Calculated properties

| Formula | Space group | Functional | Remark | Net moment per formula unit [μB] |
|---|---|---|---|---|
| Mo₂PtCuS₆ | Pnma, No. 62 | r2SCAN+rVV10 | - | 0.00 |
| Pt₂GeAsSe₂ | P2₁, No. 4 | r²SCAN | - | 0.00 |
| Zn₂BaCl₆ | P3̄1m, No. 162 | r2SCAN+rVV10 | - | 0.00 |
| AuNiMn₂Sb₂ | R3m, No. 160 | WC | - | 8.95 |
| Ce2O2S | P-3m1 | GGA-PBEsol | doubtful: the smearing may have much effect on the result | 1.98 |
| NbCsN₂ | P4₁2₁2, No. 92 | GGA-PBE | - | 0.00 |
| Ag2In2GeSe6 | Cc | r2SCAN+rVV10 | - | 0.00 |
| FeScC₂ | P4/nmm, No. 129 | mBEEF | other calculations of this phase find no net moment | 1.54 |
| CdAg₅Mg₄ | P4/mmm, No. 123 | r²SCAN | - | 0.00 |
| GaZr₂ | I4/mcm, No. 140 | optB88-vdW | - | 0.00 |
| chromium(II) fluoride (CrF₂) | Cmce, No. 64 | r2SCAN+U | - | 0.00 |
| calcium bromide iodide (CaIBr) | Pnma, No. 62 | r2SCAN+rVV10 | - | 0.00 |